DFT results

At the HSE06+SOC level, p-type conduction in CaTi₂SnO₆ (space group Amm2) shows a highest power factor normalised by the relaxation time at 300 K of 7.7 ×10¹⁰ W/(m K² s), a highest power factor normalised by the relaxation time at 600 K of 18 ×10¹⁰ W/(m K² s) and a highest power factor normalised by the relaxation time at 900 K of 27 ×10¹⁰ W/(m K² s).
According to r2SCAN+SOC, holes in LaMg3Sb3 (space group R-3) (remark: The undoped crystal's own electrons and holes change the coefficient by 10 μV/K or more up to 10¹⁸ per cm³ at 900 K, and the second set's often at heavier doping and lower temperature too. Those values hang on the gap, and on giving electrons and holes the same relaxation time. r2SCAN usually makes a gap too narrow. HSE06 gives these bands a gap of 0.97 eV) has a highest power factor normalised by the relaxation time at 300 K of 3.7 ×10¹⁰ W/(m K² s), a highest power factor normalised by the relaxation time at 600 K of 12 ×10¹⁰ W/(m K² s) and a highest power factor normalised by the relaxation time at 900 K of 22 ×10¹⁰ W/(m K² s).